1. LaNi2Sn2 in I4/mmm: r2SCAN average QTAIM atomic volume of La 23.1 Å³, average QTAIM atomic volume of Ni 16.4 Å³, average QTAIM atomic volume of Sn 24.0 Å³
2. Rb3U2NpSe6 in C2/m, #12: r2SCAN+rVV10 average QTAIM atomic volume of Rb 28.6 Å³, average QTAIM atomic volume of U 23.0 Å³, average QTAIM atomic volume of Np 22.7 Å³, average QTAIM atomic volume of Se 38.4 Å³
3. AuAlSe2 in Ibam: r2SCAN+rVV10 average QTAIM atomic volume of Au 25.8 Å³, average QTAIM atomic volume of Al 6.2 Å³, average QTAIM atomic volume of Se 32.0 Å³